1. Fe72B28 glass: r2SCAN meta-GGA (remark: a learned potential made the glass; this method failed its lab check) κ_lat at T = 300 K 0.86 W/m·K
2. Mg45Fe36Zr19 glass: r2SCAN meta-GGA (remark: a learned potential made the glass; the alloy has partly unmixed; this method failed its lab check) κ_lat at T = 300 K 0.58 W/m·K
3. Co80Ta20 glass: r2SCAN meta-GGA (remark: a learned potential made the glass; this method failed its lab check) κ_lat at T = 300 K 0.69 W/m·K
4. Co80Si9B11 glass: r2SCAN meta-GGA (remark: a learned potential made the glass; some cells are partly ordered; this method failed its lab check) κ_lat at T = 300 K 0.95 W/m·K
5. amorphous Ti61W18Co15Mo6: r2SCAN meta-GGA (remark: a learned potential made the glass; some cells are partly ordered; this method failed its lab check) κ_lat at T = 300 K 0.67 W/m·K
6. Fe70Co17Hf5B8 glass: r2SCAN meta-GGA (remark: a learned potential made the glass; this method failed its lab check) κ_lat at T = 300 K 0.82 W/m·K